First-principles data

RPBE gives CsKFe$_4$As$_4$ [#65] (remark: another spin order may be lower) a magnetic moment of 3.31 μB/formula unit. HSE06 hybrid DFT predicts that Ca2RuO5 [P212121] has a total spin moment of 0.00 μB/formula unit. HSEsol gives CoSnCl$_2$F$_4$ [#2] (remark: another spin order may be lower) a magnetic moment of 3.00 μB per formula unit. r2SCAN meta-GGA predicts that AlPO$_4$ [#227] has a magnetic moment of 0.00 μB/formula unit. HSE06 hybrid DFT predicts that pyrite CoS$_2$ has a net moment per formula unit of 1.00 μB. MS2 predicts that IrCoGe [#129] (remark: doubtful: the cells may be in different spin or electronic states, so their differences needn't come from the stated change; another spin order may be lower) has a magnetic moment of 1.85 μB per formula unit. optB88-vdW gives SbVO4 [I-4m2] (remark: not the ground state) a magnetic moment per formula unit of 1.87 μB. r²SCAN+U predicts that Li4Fe2Ti3V3O16 [P1] has a magnetic moment of 5.00 μB per formula unit. r²SCAN+rVV10 gives TlBi$_{25}$O$_{39}$ [#1] a total spin moment of 0.00 μB per formula unit. r²SCANh predicts that OsCd$_8$Ge$_7$P$_{16}$ [#82] has a magnetic moment of 0.00 μB/formula unit. DFT (PBE) gives Pb3WO6 [P21/m] a net magnetic moment of 0.00 μB per formula unit. HSE06+D3 predicts that GaAl$_2$P$_3$ [#9] has a total magnetic moment per formula unit of 0.00 μB.